| Compound | Space group | System | Theory | Remark | G0W0 driving force for photocatalytic hydrogen evolution at pH 7 [eV] | Limiting driving force for water splitting at pH 7 on the most stable surface (G0W0) [eV] |
|---|---|---|---|---|---|---|
| scheelite-type NaTcO4 | I41/a | (101) surface | band alignment in G0W0 (on r2SCAN's bands) | about 1.1 eV less on a face of like energy | 0.94 | 0.94 |